{"compound": "hexagonal HfB2(11-20)/hexagonal GaN(11-20) stack", "method": "r2SCAN+rVV10", "shortest interfacial contact distance [Å]": 1.57, "interface dipole (ID) [eV]": 0.676}
{"compound": "face-centered cubic Pt(111)/orthorhombic Na2PtO2(011) stack", "method": "r2SCAN+rVV10", "shortest interfacial contact distance [Å]": 2.87, "interface dipole (ID) [eV]": 3.62}
{"compound": "I4/mmm Y2BiO2(103) on Pnma CuSbS2(001)", "method": "r2SCAN+rVV10", "shortest interfacial contact distance [Å]": 2.08, "interface dipole (ID) [eV]": -0.54}
{"compound": "rhombohedral PdCoO2(01-12)/cubic CdTe(110) stack, lattice match 2", "method": "r2SCAN+rVV10", "shortest interfacial contact distance [Å]": 2.31, "interface dipole (ID) [eV]": 0.777}
{"compound": "Cu3Au-type VIr3(110)/hexagonal AlN(11-20) stack", "method": "r2SCAN+rVV10", "shortest interfacial contact distance [Å]": 2.05, "interface dipole (ID) [eV]": 0.264}
{"compound": "cubic ThN(111)/rhombohedral Al4C3(0001) stack", "method": "r2SCAN+rVV10", "shortest interfacial contact distance [Å]": 2.74, "interface dipole (ID) [eV]": 0.80}
{"compound": "rutile-type RuO2(100)/monoclinic BaBiO3(111) stack", "method": "r2SCAN+rVV10", "shortest interfacial contact distance [Å]": 1.90, "interface dipole (ID) [eV]": 1.00}
{"compound": "P-421c Pd4S(001) on P-3m1 Ge2Sb2Te5(0001)", "method": "r2SCAN+rVV10", "shortest interfacial contact distance [Å]": 2.58, "interface dipole (ID) [eV]": 0.329}
{"compound": "cubic YIr2(100)/cubic RbI(100) stack", "method": "r2SCAN+rVV10", "shortest interfacial contact distance [Å]": 3.08, "interface dipole (ID) [eV]": 0.64}
{"compound": "body-centered cubic V(110)/tetragonal BaZrN2(001) stack, lattice match 2", "method": "r2SCAN+rVV10", "shortest interfacial contact distance [Å]": 1.88, "interface dipole (ID) [eV]": 3.75}
{"compound": "P63mc MoN(10-10) on P213 ZrOS(100)", "method": "r2SCAN+rVV10", "shortest interfacial contact distance [Å]": 2.08}
{"compound": "tetragonal TiGa3(112)/monoclinic YNbO4(010) stack", "method": "r2SCAN+rVV10", "shortest interfacial contact distance [Å]": 2.03, "interface dipole (ID) [eV]": 0.43}
{"compound": "SiO2(001) (P4_12_12)/M-fergusonite PrNbO4(110) stack", "method": "r2SCAN+rVV10", "shortest interfacial contact distance [Å]": 1.66}
{"compound": "Pm-3n Nb3Ge(100) on P-421m BaSe3(001)", "method": "r2SCAN+rVV10", "shortest interfacial contact distance [Å]": 2.57, "interface dipole (ID) [eV]": -2.30}
{"compound": "Pnma Cr3C2(001) on Pnma ScAlO3(001)", "method": "r2SCAN+rVV10", "shortest interfacial contact distance [Å]": 1.94, "interface dipole (ID) [eV]": 1.20}
{"compound": "hexagonal Dy(10-10)/orthorhombic perovskite KNbO3(100) stack", "method": "r2SCAN+rVV10", "shortest interfacial contact distance [Å]": 2.12, "interface dipole (ID) [eV]": 1.22}